Computed values

| crystal | space group | method | largest altermagnetic splitting [eV] | mean altermagnetic splitting [eV] | lead of the best altermagnetic order over the best other [meV per magnetic atom] |
|---|---|---|---|---|---|
| MoBr2F2 | Cmce | r²SCAN+U+rVV10 | 0.28 | 0.102 | 0.4 |